Calculated properties

anisotropic Eliashberg theory in r²SCAN run on ZrNb₈ [I4/mmm] finished: anisotropic Eliashberg T_c (r2SCAN) = 18.0 K